Simulation summary

When Al₈Cr₄La (#139) is calculated with r²SCAN, the B0 is 93 GPa.
When SnAlAu (#131) (1 + 1 superlattice) is calculated with GGA-PBEsol, the B0 is 86 GPa.
We ran r2SCAN+rVV10 on VSe (#166) and found that its B0 is 88 GPa.
When Al₂NiTb (#63) is calculated with r²SCAN, the B0 is 97 GPa.
We ran r2SCAN+rVV10 on LaBa₅Se₆ (#12) and found that its B0 is 46 GPa.
We ran r2SCAN+rVV10 on AlScSe₃ (#62) and found that its B0 is 35 GPa.
We ran r²SCAN on AuIrF6 (P-1) and found that its B0 is 29 GPa.
We ran MACE-MPA-0 (machine-learned potential) on Al7N2P4As (R3m) and found that its B0 is 98 GPa.
When Re₃AuSe₄ (#2) is calculated with r2SCAN+rVV10, the B0 is 55 GPa.
When La2IrCu3Ga4 (P-4m2) is calculated with r²SCAN, the B0 is 101 GPa.
When AgMgBaAs₂ (#119) is calculated with r²SCAN, the B0 is 50 GPa.
We ran r²SCAN on Nd2Al3Ge4 (Cmce) and found that its B0 is 78 GPa.